r²SCAN run on Ba2NdAlO5 (space group P21) finished: shear modulus G = 40.7 GPa, E = 102 GPa, Poisson coefficient = 0.25, mass per unit volume = 5.78 g/cm^3, bulk modulus = 65.4 GPa, universal anisotropic index = 0.57
r²SCAN run on Nb3GeC2 (space group P63/mmc) finished: shear modulus G = 105 GPa, E = 272 GPa
r2SCAN+rVV10 run on LiCdInSe3 (space group P21) finished: shear modulus G = 14 GPa, E = 38 GPa
r2SCAN+U run on FeV5O12 (space group P1) finished: shear modulus G = 33.2 GPa, E = 85.6 GPa, Poisson coefficient = 0.29, mass per unit volume = 3.43 g/cm^3, bulk modulus = 67.8 GPa, universal anisotropic index = 0.45
r2SCAN+rVV10 run on CaGeTe2 (space group Pm) finished: shear modulus G = 19.5 GPa, E = 49.3 GPa, Poisson coefficient = 0.27, mass per unit volume = 5.01 g/cm^3, bulk modulus = 35.1 GPa, universal anisotropic index = 1.9
r2SCAN+U run on VSF3 (space group P21/c) finished: shear modulus G = 17.3 GPa, E = 45.8 GPa, Poisson coefficient = 0.33, mass per unit volume = 3.15 g/cm^3, bulk modulus = 43.6 GPa, universal anisotropic index = 1.6
r2SCAN+rVV10 run on SrCaMgP2 (space group Cmc21) finished: shear modulus G = 34 GPa, E = 84 GPa
r²SCAN run on Li2MgCdHfO5 (space group Cm) finished: shear modulus G = 73 GPa, E = 184 GPa
r²SCAN run on MgIn7 (space group Fm-3m) finished: shear modulus G = 7.4 GPa, E = 20.9 GPa, Poisson coefficient = 0.42, mass per unit volume = 6.79 g/cm^3, bulk modulus = 43.8 GPa, universal anisotropic index = 0.13
r²SCAN run on TlNdMo2O8 (space group P4/nnc) finished: shear modulus G = 29.0 GPa, E = 73.5 GPa, Poisson coefficient = 0.27, mass per unit volume = 5.86 g/cm^3, bulk modulus = 51.3 GPa, universal anisotropic index = 0.38
r²SCAN run on maldonite (Au2Bi) finished: shear modulus G = 23.0 GPa, E = 64.5 GPa, Poisson coefficient = 0.40, mass per unit volume = 15.5 g/cm^3, bulk modulus = 111 GPa, universal anisotropic index = 0.08 [measured: density = 15.46 g/cm³ (maldonite, synthetic)]
r2SCAN+rVV10 run on PtSeS (space group P3m1) finished: shear modulus G = 33.5 GPa, E = 81.8 GPa, Poisson coefficient = 0.22, mass per unit volume = 8.55 g/cm^3, bulk modulus = 25.0 GPa, universal anisotropic index = 6.4